DFT results

When PbZnSSe [P3m1] is calculated with WC, the cell volume V (4 atoms) is 101.8 Å³. When ordered Sr0.5Ca0.5P [P-62m, no. 189] is calculated with r²SCAN, the unit cell volume (12 atoms) is 314.6 Å³. We ran r2SCAN+U on YCuO3 [P6_3cm, no. 185] and found that its unit cell volume is 366.9 Å³, its number of atoms in the cell is 30 and its volume per atom is 12.23 Å³. We ran EAM (force field) on TaCu3 [Pmmn, no. 59] (remark: doubtful: it relaxed to a cell whose proportions differ from the given one's by over 8%) and found that its volume of the unit cell (Z = 2) is 100.9 Å³. When LaLiOSe [P4/nmm, no. 129] is calculated with r²SCAN, the cell volume (8 atoms) is 152.1 Å³. We ran PBE on Pt2Mo-type MoNi2 [Immm] and found that its unit cell volume is 73.63 Å³, its number of formula units Z is 2 and its volume per atom is 12.27 Å³. We ran PBE+rVV10L on Co [Fm-3m] and found that its conventional cell volume is 43.08 Å³ and its number of atoms in the cell is 4. When Pd3Zn2Al2 [R-3m, no. 166] is calculated with r²SCAN, the cell volume V (hexagonal axes, 21 atoms) is 318.8 Å³. We ran PET-OMat-S (machine-learned potential) on MnFeCoSn [F-43m, no. 216] and found that its cell volume is 212.0 Å³ and its number of atoms in the cell is 16. We ran r²SCAN on NaYI4 [P2/c, no. 13] and found that its conventional cell volume is 496.1 Å³ and its number of formula units Z is 2. When KAsF6 [R3m, no. 160] is calculated with r2SCAN+rVV10, the cell volume V (hexagonal axes, 72 atoms) is 1158 Å³. When Rb4OsO4 [C2/m, no. 12] is calculated with r²SCAN, the unit cell volume is 387.9 Å³, the number of atoms in the cell is 18 and the volume per atom is 21.55 Å³. We ran LDA on ordered In0.5Ga0.5S0.75Te0.25 [P3m1, no. 156] and found that its volume of the unit cell (8 atoms) is 199.4 Å³. When TaSiGe [P3_112, no. 151] is calculated with HSE06, the unit cell volume is 136.4 Å³ and the number of atoms in the cell is 9. When ordered InSb0.4As0.6 [C2, no. 5] is calculated with vdW-DF-cx, the unit cell volume is 619.8 Å³, the number of atoms in the cell is 20 and the volume per atom is 30.99 Å³. We ran r2SCAN+D3(BJ) on ZrMoS4 [Cm, no. 8] and found that its unit-cell volume is 236.6 Å³ and its number of atoms in the cell is 12. When KBiF6 [P312, no. 149] is calculated with r²SCAN (remark: doubtful: it relaxed to a cell whose proportions differ from the given one's by over 8%), the cell volume (8 atoms) is 155.4 Å³. When Ca2TeF2 [I4/mmm, no. 139] is calculated with r²SCAN, the conventional cell volume is 195.0 Å³, the number of formula units Z is 2 and the volume per atom is 19.50 Å³. When In2Ga3As4Sb [I-4m2, no. 119] is calculated with r²SCAN, the volume of the unit cell is 523.1 Å³, the number of formula units Z is 2 and the volume per atom is 26.15 Å³. When Tl2MgMnBr6 [P2_1/c, no. 14] is calculated with r2SCAN+U+rVV10, the unit cell volume (20 atoms) is 573.0 Å³ and the volume per atom is 28.65 Å³. We ran r2SCAN+rVV10 on Cs2HgO2 [I4/mmm, no. 139] and found that its unit cell volume is 274.0 Å³ and its number of atoms in the cell is 10. When CaRh3SiGe [P-6m2] is calculated with r2SCAN+D3(BJ)-ATM+SOC, the unit cell volume is 98.51 Å³ and the number of atoms in the cell is 6. We ran r²SCAN on SrMgAl [P4/nmm] and found that its unit cell volume is 177.3 Å³, its number of formula units Z is 2 and its volume per atom is 29.54 Å³. When Sr2SeS5 [P1] is calculated with r²SCAN, the volume of the unit cell is 205.4 Å³, the number of atoms in the cell is 8 and the volume per atom is 25.68 Å³.